yttrium nickel palladium oxide (Y2NiPdO6) (P21/c) was studied in HSE, where its sizes of the largest moments within atomic spheres (Ni) equals 1.66 μB.

Within HSE, silver zinc palladium oxide (Ag4ZnPd3O8) (C2/m) is found to have a sizes of the largest moments within atomic spheres (Pd) of 0.56 μB.

silver bismuth fluoride (Ag2BiF6) (C2/m) was studied in HSE, where its sizes of the largest moments within atomic spheres (Ag) equals 0.33 μB and its sizes of the largest moments within atomic spheres (F) equals 0.11 μB.

Within HSE, barium cobalt ruthenium oxide (Ba3CoRu2O9) (Cmcm) is found to have a sizes of the largest moments within atomic spheres (Co) of 2.64 μB, a sizes of the largest moments within atomic spheres (Ru) of 1.51 μB and a sizes of the largest moments within atomic spheres (O) of 0.23 μB.